When orthorhombic NaLuFeO₃ [#63] is calculated with r2SCAN+U, the volume of the conventional unit cell is 373.9 Å³, the number of atoms in the cell is 24 and the volume per atom is 15.58 Å³.
We ran optB88-vdW on monoclinic HfTiTe₄ [#10] and found that its volume of the conventional unit cell is 180.5 Å³ and its number of formula units Z is 1.